| compound | functional | remark | result |
|---|---|---|---|
| melt-quenched amorphous (Ta2O5)0.739(WO3)0.261 | r²SCAN+rVV10 | a learned potential made the glass; this method failed its lab check; its conductivities tend to be low | Allen-Feldman thermal conductivity (100 K) 0.333 W/(m K); Allen-Feldman thermal conductivity (150 K) 0.438 W/(m K); Allen-Feldman thermal conductivity (200 K) 0.512 W/(m K); Allen-Feldman thermal conductivity (250 K) 0.565 W/(m K); Allen-Feldman thermal conductivity (400 K) 0.658 W/(m K); Allen-Feldman thermal conductivity (500 K) 0.690 W/(m K) |
| melt-quenched amorphous (ZrO2)0.667(Bi2O3)0.26(Nb2O5)0.073 | r²SCAN+rVV10 | a learned potential made the glass; this method failed its lab check; its conductivities tend to be low | Allen-Feldman thermal conductivity (100 K) 0.346 W/(m K); Allen-Feldman thermal conductivity (150 K) 0.489 W/(m K); Allen-Feldman thermal conductivity (200 K) 0.593 W/(m K); Allen-Feldman thermal conductivity (250 K) 0.667 W/(m K); Allen-Feldman thermal conductivity (400 K) 0.780 W/(m K); Allen-Feldman thermal conductivity (500 K) 0.814 W/(m K) |
| melt-quenched amorphous (ZrO2)0.482(Bi2O3)0.205(TeO2)0.313 | r²SCAN+rVV10 | a learned potential made the glass; this method failed its lab check; its conductivities tend to be low | Allen-Feldman thermal conductivity (600 K) 0.661 W/(m K) |
| amorphous Ge21Sn12Se67 | r²SCAN+rVV10 | a learned potential made the glass; this method failed its lab check; its conductivities tend to be low | Allen-Feldman thermal conductivity (100 K) 0.132 W/(m K); Allen-Feldman thermal conductivity (150 K) 0.140 W/(m K); Allen-Feldman thermal conductivity (200 K) 0.144 W/(m K); Allen-Feldman thermal conductivity (250 K) 0.146 W/(m K); Allen-Feldman thermal conductivity (400 K) 0.148 W/(m K); Allen-Feldman thermal conductivity (500 K) 0.149 W/(m K) |
| melt-quenched amorphous (ZnO)0.404(GeO2)0.319(WO3)0.213(Ga2O3)0.064 | r²SCAN+rVV10 | a learned potential made the glass; this method failed its lab check; its conductivities tend to be low | Allen-Feldman thermal conductivity (100 K) 0.370 W/(m K); Allen-Feldman thermal conductivity (150 K) 0.469 W/(m K); Allen-Feldman thermal conductivity (200 K) 0.531 W/(m K); Allen-Feldman thermal conductivity (250 K) 0.574 W/(m K); Allen-Feldman thermal conductivity (400 K) 0.645 W/(m K); Allen-Feldman thermal conductivity (500 K) 0.669 W/(m K) |
| amorphous Sb25Ge11Se64 | r²SCAN+rVV10 | a learned potential made the glass; this method failed its lab check; its conductivities tend to be low | Allen-Feldman thermal conductivity (600 K) 0.153 W/(m K) |
| melt-quenched amorphous C89H11 (2.505 g/cm3) | r²SCAN+rVV10 | a learned potential made the glass; this method failed its lab check; its conductivities tend to be low | Allen-Feldman thermal conductivity (600 K) 2.85 W/(m K) |
| melt-quenched amorphous Ge41As20Te39 (at.%) | r²SCAN+rVV10 | a learned potential made the glass; this method failed its lab check; its conductivities tend to be low | Allen-Feldman thermal conductivity (100 K) 0.150 W/(m K); Allen-Feldman thermal conductivity (150 K) 0.158 W/(m K); Allen-Feldman thermal conductivity (200 K) 0.161 W/(m K); Allen-Feldman thermal conductivity (250 K) 0.163 W/(m K); Allen-Feldman thermal conductivity (400 K) 0.165 W/(m K); Allen-Feldman thermal conductivity (500 K) 0.165 W/(m K) |
| melt-quenched amorphous In12Ag5Ge17Te66 (at.%) | r²SCAN+rVV10 | a learned potential made the glass; this method failed its lab check; its conductivities tend to be low | Allen-Feldman thermal conductivity (600 K) 0.141 W/(m K) |
| melt-quenched amorphous Si43H36N21 (2.066 g/cm3) | r²SCAN+rVV10 | a learned potential made the glass; this method failed its lab check; its conductivities tend to be low | Allen-Feldman thermal conductivity (100 K) 0.309 W/(m K); Allen-Feldman thermal conductivity (150 K) 0.418 W/(m K); Allen-Feldman thermal conductivity (200 K) 0.492 W/(m K); Allen-Feldman thermal conductivity (250 K) 0.545 W/(m K); Allen-Feldman thermal conductivity (400 K) 0.636 W/(m K); Allen-Feldman thermal conductivity (500 K) 0.667 W/(m K) |
| melt-quenched amorphous Si94N6 (at.%, 2.399 g/cm3) | r²SCAN+rVV10 | a learned potential made the glass; this method failed its lab check; its conductivities tend to be low | Allen-Feldman thermal conductivity (600 K) 0.842 W/(m K) |
| melt-quenched amorphous (Ta2O5)0.547(Al2O3)0.162(HfO2)0.291 | r²SCAN+rVV10 | a learned potential made the glass; this method failed its lab check; its conductivities tend to be low | Allen-Feldman thermal conductivity (100 K) 0.351 W/(m K); Allen-Feldman thermal conductivity (150 K) 0.482 W/(m K); Allen-Feldman thermal conductivity (200 K) 0.581 W/(m K); Allen-Feldman thermal conductivity (250 K) 0.655 W/(m K); Allen-Feldman thermal conductivity (400 K) 0.784 W/(m K); Allen-Feldman thermal conductivity (500 K) 0.827 W/(m K) |
| melt-quenched amorphous Ge20As50Se30 (at.%) | r²SCAN+rVV10 | a learned potential made the glass; this method failed its lab check; its conductivities tend to be low | Allen-Feldman thermal conductivity (600 K) 0.172 W/(m K) |
| melt-quenched amorphous (HfO2)0.439(ZrO2)0.341(Y2O3)0.122(Sc2O3)0.098 | r²SCAN+rVV10 | a learned potential made the glass; this method failed its lab check; its conductivities tend to be low | Allen-Feldman thermal conductivity (600 K) 1.04 W/(m K) |
| amorphous Ge40As21Te39 | r²SCAN+rVV10 | a learned potential made the glass; this method failed its lab check; its conductivities tend to be low | Allen-Feldman thermal conductivity (600 K) 0.168 W/(m K) |
| amorphous As24Se76 | r²SCAN+rVV10 | a learned potential made the glass; this method failed its lab check; its conductivities tend to be low | Allen-Feldman thermal conductivity (600 K) 0.144 W/(m K) |